DFT results

Within r2SCAN meta-GGA, CaLaAu3 (Cmcm) is found to have an Au–Au nearest-neighbor distance of 2.73 Å, a minimum Ca–Au interatomic distance of 3.05 Å and a minimum La–Au interatomic distance of 3.25 Å.
LaCoIn2 (No. 63) was studied in r2SCAN meta-GGA, where its minimum La–Co interatomic distance equals 2.25 Å and its minimum Co–In interatomic distance equals 2.79 Å.
Within r2SCAN meta-GGA, LaYZnGa (No. 216) is found to have a minimum La–Ga interatomic distance of 3.18 Å, a minimum La–Zn interatomic distance of 3.18 Å and a minimum Y–Zn interatomic distance of 3.18 Å.
Within r2SCAN meta-GGA, rock salt RbF (No. 225) is found to have a minimum Rb–F interatomic distance of 2.82 Å.
K4V2O5S2 (No. 12) was studied in r2SCAN meta-GGA, where its minimum V–O interatomic distance equals 1.66 Å, its minimum V–S interatomic distance equals 2.17 Å and its minimum K–O interatomic distance equals 2.66 Å.
Sr3PbBr8 (No. 21) was studied in r2SCAN+rVV10, where its minimum Sr–Br interatomic distance equals 3.02 Å and its minimum Pb–Br interatomic distance equals 3.03 Å.
Within r2SCAN meta-GGA, Rh4Pd2Sn2B (No. 139) is found to have a minimum Rh–B interatomic distance of 2.05 Å, a minimum Pd–B interatomic distance of 2.08 Å and a minimum Rh–Sn interatomic distance of 2.85 Å.
Ti6ZnGa (No. 200) was studied in r2SCAN meta-GGA, where its Ti–Ti nearest-neighbor distance equals 2.51 Å, its minimum Ti–Ga interatomic distance equals 2.82 Å and its minimum Ti–Zn interatomic distance equals 2.82 Å.
RhTc2O8 (No. 12) was studied in r2SCAN+rVV10, where its minimum Tc–O interatomic distance equals 1.72 Å and its minimum Rh–O interatomic distance equals 1.98 Å.
Zr5Sb3 (No. 62) was studied in r2SCAN meta-GGA, where its minimum Zr–Sb interatomic distance equals 2.83 Å.
EuAlB3O7 (No. 67) was studied in r2SCAN meta-GGA, where its minimum B–O interatomic distance equals 1.39 Å, its minimum Al–O interatomic distance equals 1.81 Å and its minimum Eu–O interatomic distance equals 2.53 Å.
Within r2SCAN+rVV10, Fr2NaCmCl6 (No. 225) is found to have a dNN(Cm–Cl) of 2.69 Å, a minimum Na–Cl interatomic distance of 2.72 Å and a minimum Fr–Cl interatomic distance of 3.82 Å.
Within r2SCAN meta-GGA, RhRuO4 (No. 65) is found to have a minimum Ru–O interatomic distance of 1.90 Å and a minimum Rh–O interatomic distance of 1.98 Å.
BaMo2(P2O7)2 (C2/c) was studied in r2SCAN+U, where its minimum P–O interatomic distance equals 1.50 Å, its minimum Mo–O interatomic distance equals 2.10 Å and its minimum Ba–O interatomic distance equals 2.80 Å.
Sn4SI6 (No. 12) was studied in r2SCAN+rVV10, where its minimum Sn–S interatomic distance equals 2.62 Å and its minimum Sn–I interatomic distance equals 3.05 Å.
Within r2SCAN+rVV10, LiTlReCl6 (No. 163) is found to have a minimum Re–Cl interatomic distance of 2.36 Å, a minimum Li–Cl interatomic distance of 2.53 Å and a minimum Tl–Cl interatomic distance of 3.13 Å.
MgZrCoIr (F-43m) was studied in r2SCAN meta-GGA, where its minimum Mg–Co interatomic distance equals 2.74 Å, its minimum Mg–Ir interatomic distance equals 2.74 Å and its minimum Zr–Co interatomic distance equals 2.74 Å.
Within r2SCAN meta-GGA, TaPtZn (P-62m) is found to have a minimum Pt–Zn interatomic distance of 2.65 Å and a minimum Ta–Pt interatomic distance of 2.74 Å.
Tl3Bi2NpTe6 (C2/m) was studied in r2SCAN+rVV10, where its minimum Bi–Te interatomic distance equals 3.14 Å, its minimum Np–Te interatomic distance equals 3.16 Å and its minimum Tl–Te interatomic distance equals 3.41 Å.
Within r2SCAN meta-GGA, Nb2NiS4 (Pnnm) is found to have a minimum Ni–S interatomic distance of 2.38 Å and a minimum Nb–S interatomic distance of 2.47 Å.
Within r2SCAN meta-GGA, CrPt8Zn2 (No. 12) is found to have a minimum Pt–Zn interatomic distance of 2.65 Å and a minimum Cr–Pt interatomic distance of 2.70 Å.
Within r2SCAN meta-GGA, RhIrAl2 (No. 225) is found to have a minimum Ir–Al interatomic distance of 2.59 Å and a minimum Rh–Al interatomic distance of 2.59 Å.
Within r2SCAN+rVV10, C6H12O4 (No. 13) is found to have a minimum C–H interatomic distance of 1.09 Å and a minimum C–O interatomic distance of 1.43 Å.
Ni13Zn3 (No. 38) was studied in r2SCAN meta-GGA, where its Ni–Ni nearest-neighbor distance equals 2.43 Å and its minimum Ni–Zn interatomic distance equals 2.45 Å.
Cs3Ho3US8 (No. 166) was studied in r2SCAN+rVV10, where its minimum U–S interatomic distance equals 2.72 Å, its minimum Ho–S interatomic distance equals 2.73 Å and its minimum Cs–S interatomic distance equals 3.48 Å.
Within r2SCAN+rVV10, Tl2AgNpBr8 (No. 10) is found to have a minimum Ag–Br interatomic distance of 2.60 Å, a minimum Np–Br interatomic distance of 2.75 Å and a minimum Tl–Br interatomic distance of 3.06 Å.
CaCu2Al3 (P6/mmm) was studied in r2SCAN meta-GGA, where its minimum Cu–Al interatomic distance equals 2.55 Å and its minimum Ca–Cu interatomic distance equals 3.11 Å.
Within r2SCAN meta-GGA, Mg2Pd5Au5 (C2/m) is found to have a minimum Mg–Pd interatomic distance of 2.79 Å and a minimum Pd–Au interatomic distance of 2.79 Å.
Within r2SCAN+rVV10, Rb2NbSCl5 (No. 107) is found to have a minimum Nb–S interatomic distance of 2.19 Å, a minimum Nb–Cl interatomic distance of 2.41 Å and a minimum Rb–S interatomic distance of 3.49 Å.
LiB15 (Imma) was studied in r2SCAN meta-GGA, where its B–B nearest-neighbor distance equals 1.60 Å and its minimum Li–B interatomic distance equals 2.44 Å.
PaUAs4 (No. 99) was studied in r2SCAN meta-GGA, where its As–As nearest-neighbor distance equals 2.83 Å, its minimum Pa–As interatomic distance equals 2.90 Å and its minimum U–As interatomic distance equals 2.91 Å.
CoClF2 (P-1) was studied in r2SCAN+U+rVV10, where its Cl–Cl nearest-neighbor distance equals 1.99 Å and its minimum Co–F interatomic distance equals 2.03 Å.